Q: What does DFT (LDA) give for CaSc2Te3 [P-3m1]?
A: The cell volume V (Z = 1) is 153.7 Å³ and the volume per atom is 25.62 Å³.

Task: estimate the DFT (LDA) result for titanium hafnium carbide (Ti₂HfC₃) [Immm].
Answer: cell volume V 126.3 Å³ and number of formula units Z 2